Computed values

1. Mg3AgAu (space group C2/m): r²SCAN hull distance 45 meV/atom, cohesion energy 2.63 eV per atom, density of states at the Fermi level 0.29 per eV per atom, unrenormalized Sommerfeld coefficient γ0 3.35 mJ/(mol K²), mass density 6.75 g/cm^3, heat of formation with spin-orbit effects included -0.353 eV per atom
2. Sr2Pd3Al4Ge (space group P-4m2): r²SCAN hull distance 114 meV/atom, cohesion energy 4.09 eV per atom, density of states at the Fermi level 0.51 per eV per atom, unrenormalized Sommerfeld coefficient γ0 11.9 mJ/(mol K²), mass density 5.53 g/cm^3
3. TaCrSi (space group P-62m): r²SCAN hull distance 11 meV/atom, cohesion energy 5.81 eV per atom, density of states at the Fermi level 0.46 per eV per atom, unrenormalized Sommerfeld coefficient γ0 3.24 mJ/(mol K²), mass density 10.52 g/cm^3, heat of formation with spin-orbit effects included -0.442 eV per atom
4. CuAuSn6 (space group C2/m): r²SCAN hull distance 104 meV/atom, cohesion energy 3.30 eV per atom, density of states at the Fermi level 0.47 per eV per atom, unrenormalized Sommerfeld coefficient γ0 8.80 mJ/(mol K²), mass density 7.61 g/cm^3, heat of formation with spin-orbit effects included 0.057 eV per atom
5. Fr2NaYbI6 (space group Fm-3m): r2SCAN+rVV10 hull distance 5 meV/atom, density of states at the Fermi level 0.69 per eV per atom, unrenormalized Sommerfeld coefficient γ0 16.3 mJ/(mol K²), mass density 5.28 g/cm^3, heat of formation with spin-orbit effects included -1.575 eV per atom
6. Na3AuGe4 (space group Pmmn): r²SCAN hull distance 19 meV/atom, cohesion energy 2.98 eV per atom, density of states at the Fermi level 0.06 per eV per atom, unrenormalized Sommerfeld coefficient γ0 1.04 mJ/(mol K²), mass density 4.89 g/cm^3, heat of formation with spin-orbit effects included -0.215 eV per atom
7. BaAu2GaGe (space group P4/nmm): r²SCAN hull distance 8 meV/atom, cohesion energy 3.70 eV per atom, density of states at the Fermi level 0.45 per eV per atom, unrenormalized Sommerfeld coefficient γ0 5.30 mJ/(mol K²), mass density 9.86 g/cm^3, heat of formation with spin-orbit effects included -0.598 eV per atom
8. Sc6Ni2Zn (space group Immm): r²SCAN hull distance 8 meV/atom, cohesion energy 4.20 eV per atom, density of states at the Fermi level 0.92 per eV per atom, unrenormalized Sommerfeld coefficient γ0 19.53 mJ/(mol K²), mass density 4.27 g/cm^3
9. Y4GaTeS2 (space group P2/m): r²SCAN hull distance 74 meV/atom, cohesion energy 5.12 eV per atom, density of states at the Fermi level 0.41 per eV per atom, unrenormalized Sommerfeld coefficient γ0 7.68 mJ/(mol K²), mass density 5.25 g/cm^3, heat of formation with spin-orbit effects included -1.682 eV per atom
10. LaScIr (space group Pnma): r²SCAN hull distance 1 meV/atom, cohesion energy 5.80 eV per atom, density of states at the Fermi level 0.94 per eV per atom, unrenormalized Sommerfeld coefficient γ0 6.63 mJ/(mol K²), mass density 8.82 g/cm^3, heat of formation with spin-orbit effects included -0.767 eV per atom
11. CuMg3Sn2S8 (space group Imm2): r²SCAN hull distance 64 meV/atom, cohesion energy 3.71 eV per atom, density of states at the Fermi level 0.36 per eV per atom, unrenormalized Sommerfeld coefficient γ0 11.8 mJ/(mol K²), mass density 3.60 g/cm^3, heat of formation with spin-orbit effects included -0.913 eV per atom
12. La6Bi2PTe3 (space group C2/m): r2SCAN+rVV10 hull distance 18 meV/atom, cohesion energy 5.15 eV per atom, density of states at the Fermi level 0.41 per eV per atom, unrenormalized Sommerfeld coefficient γ0 11.5 mJ/(mol K²), mass density 6.86 g/cm^3, heat of formation with spin-orbit effects included -1.677 eV per atom